First-principles data

K3Cu8Te2S4 in C2/m, monoclinic | r2SCAN+rVV10 | cell volume V (34 atoms) 656.9 Å³ | volume per atom 19.32 Å³
ZrNbW in Imma, orthorhombic | BEEF-vdW | cell volume V (12 atoms) 233.9 Å³
Pb2GaVO6 in Pmm2, orthorhombic | SevenNet-l3i5 (machine-learned potential) | cell volume V 139.7 Å³ | number of formula units Z 1
LiCd2GaS4 in I-42m | r2SCAN-L | cell volume V (Z = 2) 363.5 Å³
TbNi2Ge2 in I4/mmm, tetragonal | CHGNet 0.3.0 (machine-learned potential) | cell volume V (Z = 2) 162.4 Å³ | volume per atom 16.24 Å³
GaBi in P2/m, monoclinic | MACE-MPA-0 (machine-learned potential) (remark: doubtful) | cell volume V 52.37 Å³ | number of atoms in the cell 2
MgBi2 in P6/mmm | SevenNet-l3i5 (machine-learned potential) | cell volume V (3 atoms) 91.83 Å³ | volume per atom 30.61 Å³
KYO2 in R-3m, rhombohedral | GGA-PBEsol | cell volume V (hexagonal axes, Z = 3) 188.6 Å³
RbSrBiBr6 in P312 | HSE | cell volume V (Z = 1) 387.3 Å³ | volume per atom 43.03 Å³
HfRe2 in P63/mmc, hexagonal | GGA-PBEsol | cell volume V 202.3 Å³ | number of formula units Z 4
BiCrO3 in R3c, rhombohedral | r²SCAN | cell volume V (hexagonal axes, Z = 6) 357.3 Å³
TlLaHf2S6 in Pmc21, orthorhombic | r2SCAN+rVV10 | cell volume V (Z = 2) 464.0 Å³
NbWB in P21/m, monoclinic | GGA-PBEsol | cell volume V 76.27 Å³ | number of formula units Z 2
LuZnSn2 in P4/nmm | GGA-PBEsol | cell volume V 172.6 Å³ | number of atoms in the cell 8
Ru3Ir2PdNi6 in Pmm2 | PET-OMat-S (machine-learned potential) | cell volume V (Z = 1) 151.7 Å³
Zr3InC in C2/m | r²SCAN | cell volume V (Z = 4) 385.3 Å³ | volume per atom 19.26 Å³
KSrAs in P4/nmm, tetragonal | r2SCAN+rVV10 | cell volume V (Z = 2) 224.3 Å³
Sc2Cr4Al3C3 in C2/m | r²SCAN | cell volume V 305.5 Å³ | number of atoms in the cell 24
Li2PbF6 in P-31m, trigonal | HSEsol | cell volume V (9 atoms) 99.45 Å³
NaHgF4 in C2/m, monoclinic | r²SCAN | cell volume V 169.0 Å³ | number of formula units Z 2
Sb2Te3 in C2/m, monoclinic | r2SCAN+D4 | cell volume V 1372 Å³ | number of atoms in the cell 40
Tm2NiSi3 in P6/mmm, hexagonal | GGA-PBE | cell volume V 214.4 Å³ | number of formula units Z 2
Pd2NiPt3Si4 in Amm2, orthorhombic | PET-OMat-S (machine-learned potential) | cell volume V 283.4 Å³ | number of atoms in the cell 20
AgGaSnS4 in I-4, tetragonal | GGA-PBEsol | cell volume V (Z = 2) 326.0 Å³ | volume per atom 23.28 Å³